DFT results

Q: What does r2SCAN give for In3S4 (Fd-3m)?
A: The phonon cutoff energy is 37 meV.

Q: What does r2SCAN give for Zr10Ge7 (P-31m)?
A: The phonon cutoff energy is 35 meV.

Q: What does r2SCAN give for NiAs-type nickel bismuthide (P63/mmc)?
A: The phonon cutoff energy is 26 meV.

Q: What does r2SCAN give for Y8C3OSe4 (R-3m)?
A: The phonon cutoff energy is 60 meV.

Q: What does PBEsol+SOC give for IrAl4Ge (I41/amd)?
A: The phonon cutoff energy is 49 meV.

Task: estimate the r2SCAN result for TiTaC2 (P4/mmm).
Answer: phonon cutoff energy 98 meV

Task: estimate the PBEsol+SOC result for Ca2Pt3CuSi4 (P-4m2).
Answer: phonon cutoff energy 45 meV